Computed values

With r²SCAN, we obtain for TaNbSe5 (C2/m) a ΔEf of -0.50 eV/atom.
With N12, we obtain for LiNbOsGe (F-43m) a ΔEf of -0.44 eV/atom.
With PET-OMat-S (machine-learned potential), we obtain for PdAuPtSn2 (P3m1) a ΔEf of -0.37 eV/atom.
With LDA, we obtain for Zr2PdAuGa2 (P-6m2) (1:1 superlattice) a ΔEf of -0.72 eV/atom.
Calculations on Tb7RhBr12 (R-3) with r²SCAN+rVV10 yield a ΔEf of -1.85 eV/atom.
Calculations on LaMgBi2 (P4/nmm) with GGA-PBEsol yield a ΔEf of -0.65 eV/atom.
Calculations on NaLi2IrCl8 (P-1) with r²SCAN+rVV10 yield a ΔEf of -1.29 eV/atom.
With GGA-PBEsol, we obtain for PdAgC2 (P63/mmc) a ΔEf of 1.66 eV/atom.
With r²SCAN, we obtain for Zr4GaGeC2 (P-6m2) a ΔEf of -0.87 eV/atom.
With r²SCAN, we obtain for Mg2TaON2 (P-3m1) a ΔEf of -1.83 eV/atom.
Calculations on BaNi3Ga2 (C2/m) with r²SCAN yield a ΔEf of -0.30 eV/atom.
Calculations on AcCoPaO5 (C2/c) with r²SCAN+U yield a ΔEf of -3.21 eV/atom.